First-principles data

vdW-DF2 predicts that a Pd-for-Ga substitution (PdGa) in Ga2O4Zn in I4_1/amd (1 in every 8 substituted) (remark: doubtful: it includes the strain energy of another functional's geometry) has a substitutional energy of 3.93 eV. r2SCAN+U and HSE06 predicts that Sc2TiVO6 in R3 has an elastic stiffness C11 of 319 GPa, an elastic stiffness C12 of 158 GPa, an elastic stiffness C13 of 124 GPa, an elastic stiffness C33 of 262 GPa, an elastic stiffness C44 of 95.8 GPa and an elastic stiffness C14 of -1.1 GPa. r²SCAN predicts that Ba2NpO6Rb2 in C2/m has a m(Np) of 1.03 Bohr magnetons. r2SCAN with HSE06 band edges predicts that a Li-for-Ca substitution (LiCa) in olivine-type Ca2S4Si (4a position with (x, y, z) = (0, 0, 0)) has an unpaired electron number in the q = +1 state of 0.00, an unpaired electron number in the q = 0 state of 1 and an unpaired electron number in the q = -1 state of 0.00.